Ba₂BiInO₆ (Fm-3m, cubic), (311)-oriented surface | DFT-r2SCAN | surface energy 1.09 J/m²
Ni₁₁GaGe₆O₂₄ (P-3m1, trigonal), (01-11)-oriented surface | DFT-r2SCAN | surface energy 1.25 J/m²
NaHgPO4 (Cmcm), (100) surface, ending in O over NaHgPO2 | DFT-r2SCAN | surface energy 0.54 J/m²
Zr2TiO6 (Fddd), (130) surface | DFT-r2SCAN | surface energy 0.91 J/m²